First-principles data

Calculations on Np3PaLi4S8 (R-3m, No. 166) with r²SCAN yield an absolute local spin moment on Pa including SOC of 0.97 μ_B, an absolute local spin moment on Np including SOC of 3.52 μ_B and a net spin magnetisation including spin-orbit coupling of 13.55 μB per formula unit.
Calculations on LaNiGe (P-6m2) with r²SCAN yield a bulk modulus B of 92 GPa.
Calculations on BaMg7Zn5 (Imm2) with r²SCAN yield a ρ × λ (worst axis) of 25.0 ×10⁻¹⁶ Ω m².
With HSE06, we obtain for VNb2Mg2O8 (C2/c, No. 15) a maximum absolute local magnetic moment on V (atomic-sphere integration) of 2.18 μ_B.
Calculations on Ti_i in TiMg4N4 (P-1, No. 2) with r2SCAN with HSE06 band edges yield a number of unpaired electrons in the +4 charge state of 0.00, a number of unpaired electrons in the +3 charge state of 1 and a number of unpaired electrons in the +2 charge state of 0.00.
Calculations on MoSi (Cmcm, No. 63) with r²SCAN yield a reflectance at 450 nm of 44 %, a reflectance at 550 nm of 52 %, a reflectance at 633 nm of 49 % and a reflectance at 650 nm of 48 %.
With HSE06 + SOC, we obtain for p-type conduction in C5H8LiNO4 (P1, No. 1) a peak τ-scaled power factor σS²/τ at 300 K of 11 ×10¹⁰ W/(m K² s), a peak τ-scaled power factor σS²/τ at 600 K of 9.8 ×10¹⁰ W/(m K² s) and a peak τ-scaled power factor σS²/τ at 900 K of 8.6 ×10¹⁰ W/(m K² s).
With PBEsol, we obtain for Cu5Mg2O7 (Imm2, No. 44) a DOS within ~0.4 eV of E_F of 0.895 states/eV per atom, a spin polarisation near the Fermi level of -8.73 % and a largest local spin magnetic moment μ_spin of 0.197 μ_B.
With r²SCAN, we obtain for a (221)-oriented surface of L12 Pd3Lu a WF of 4.1 eV.
Calculations on p-type conduction in Al2Zn3S6 (R3, No. 146) with r2SCAN + SOC yield a Seebeck coefficient at 600 K and a carrier concentration of 1e+18 cm⁻³ of 694 μV K⁻¹, a Seebeck coefficient at 600 K and a carrier concentration of 1e+19 cm⁻³ of 495 μV K⁻¹, a Seebeck coefficient at 600 K and a carrier concentration of 1e+20 cm⁻³ of 298 μV K⁻¹ and a Seebeck coefficient at 600 K and a carrier concentration of 1e+21 cm⁻³ of 116 μV K⁻¹.
Calculations on F_S in wurtzite-stannite copper cadmium tin sulphide (Wyckoff site 2a, (x, y, z) = (0, 0.32, 0.9), atomic chemical potentials minimizing the defect formation energy) with r2SCAN with HSE06 band edges yield an energy of formation for net charge +1 with the electron chemical potential at the VBM of 0.47 eV and an energy of formation for net charge -1 with the electron chemical potential at the VBM of 2.33 eV.
Calculations on Ag5RbF8 (C2/m, No. 12) with r²SCAN yield a formation energy of -1.5 eV atom⁻¹.
Calculations on a (11-20)-oriented surface of BiSn3LiTe5 (R3m, No. 160) (slab thickness = 6.6 Å) with HSEsol yield an E_vac − E_CBM of 4.2 eV.
With HSE06, we obtain for VBa2O4 (P21/c, No. 14) a calculated smallest valence-to-conduction band separation at the same k-point of 2.72 eV.
With r²SCAN, we obtain for the (111) surface of MgZr3 (Pm-3n) a WF of 3.5 eV.
Calculations on holes trapped by the film itself in amorphous WO3 (mean over sites) with HSE06 (remark: this method failed its lab check; a learned potential made the glass) yield an effective Hubbard U in charge state +1 of -0.98 eV.
Calculations on AgCo4 (I4/m) (on the lattice of IrCo4) with r²SCAN yield a DOS within ~0.2 eV of E_F of 0.752 states/eV per atom, a spin polarisation near the Fermi level of -67.60 % and a largest local spin magnetic moment μ_spin of 1.836 μ_B.
With r2SCAN+rVV10, we obtain for Pt3Sn(111) on HfO2(210) (polar orthorhombic hafnia structure) (remark: this method failed a lab check: a work of adhesion's change between two substrates) a work of separation W_sep of 1.35 J m-2, a metal–substrate work of adhesion W_a (not exceeding 2σ_metal) of 1.35 J m-2 and a contact angle (CA) of 102 degrees.
With r²SCAN, we obtain for FeMnBaS4 (C2/m, No. 12) (remark: the magnetic order is undecided) a magnetic moment per atom of 0.0 μB/atom.
Calculations on PtMo3Hf2 (R-3m, No. 166) (constrained to the Hf2Ta3Pt lattice) with r²SCAN yield a lowest zone-center optical phonon frequency (negative if imaginary) of 57.96 1/cm.
With PBEsol, we obtain for AlAgGe (F-43m, No. 216) a lowest zone-center optical phonon frequency (negative if imaginary) of 116.3 1/cm.
Calculations on a (10-11)-oriented surface of Mo2W3Nb2 (R-3m, No. 166) (Nb termination above Mo) with r²SCAN yield a surface formation energy of 3.3 J m-2.
With r²SCAN, we obtain for PdCa2Si3 (P6/mmm, No. 191) a modulus of rigidity (G) of 50.9 GPa, a Young's modulus (Y) of 125 GPa, a lateral contraction ratio ν of 0.23, a theoretical density of 3.64 g/cc, a modulus of hydrostatic compression of 70.0 GPa and a universal anisotropy of 0.69.
Calculations on HfZrCO (R3m) with r²SCAN yield a modulus of rigidity (G) of 123 GPa, a Young's modulus (Y) of 309 GPa, a lateral contraction ratio ν of 0.26, a theoretical density of 9.94 g/cc, a modulus of hydrostatic compression of 214 GPa and a universal anisotropy of 0.14.